Simulation summary

| Formula | Space group | Method | Remark | Bulk modulus divided by modulus of rigidity | Compressional wave velocity [km/s] | Shear wave velocity [km/s] | Mean sound velocity v_m [km/s] | Debye temperature T_D [K] | Minimum lattice contribution to the thermal conductivity [W/m-K] |
|---|---|---|---|---|---|---|---|---|---|
| SrCaBi | P4/nmm | r2SCAN+rVV10 | metallic, and in good metals electrons carry most of the heat | 1.35 | 3.48 | 2.12 | 2.34 | 212 | 0.40 |